First-principles data

KCu7W8O32 in C2 by r²SCAN+U (remark: the magnetic order is undecided) → magnetic moment per formula unit 2.00 μB
PbCu$_{16}$Be$_{7}$Ge$_{7}$SiSe$_{32}$ in P$\bar{4}$2m, no. 111 by HSE → net moment 0.00 μB/formula unit
Y3Pa3Ge2Si9 in Pmm2 by r²SCAN → net moment 0.00 μB/formula unit
Zn$_{2}$N in P$\bar{3}$m1, no. 164 by r²SCAN → magnetic moment per formula unit 0.00 μB
Y$_{2}$CF$_{2}$ in P$\bar{3}$m1, no. 164 by HSE → net magnetisation per formula unit 0.00 Bohr magnetons
MnPS3 in C2/m by optB88-vdW (remark: not the ground state) → net magnetic moment 4.99 μB/formula unit
Sc$_{2}$CoGa$_{8}$ in P4/mmm, no. 123 by r²SCAN → total magnetic moment 0.00 μB/formula unit
CuZn$_{2}$P$_{2}$O$_{8}$ in P$\bar{1}$, no. 2 by r²SCAN (remark: other calculations of this phase find no net moment) → total spin moment 1.00 μB per formula unit